{"formula": "At₂Cl", "sg": "C2", "xc": "r2SCAN+rVV10", "formation enthalpy [eV per atom]": -0.2}
{"formula": "PtPdLiGa", "sg": "P4mm", "xc": "DFT (PBEsol)", "formation enthalpy [eV per atom]": -0.6}
{"formula": "alpha-V₄As₃", "sg": "Cmcm", "xc": "DFT (r2SCAN)", "formation enthalpy [eV per atom]": -0.6}
{"formula": "Cd0.625Cr0.375Se", "sg": "P63mc", "case": "random alloy", "xc": "r2SCAN+rVV10", "formation enthalpy [eV per atom]": -0.6}